DFT results

compound	space group	method	result
K3Cr11S18	C2/m	r²SCAN	first-neighbor distance r(Cr–S) 2.34 Å; first-neighbor distance r(K–S) 3.16 Å
Rb₆SbO₅Cl	F4̄3m, #216	r2SCAN+rVV10	first-neighbor distance r(Sb–O) 1.88 Å; first-neighbor distance r(Rb–O) 2.69 Å; first-neighbor distance r(Rb–Cl) 4.00 Å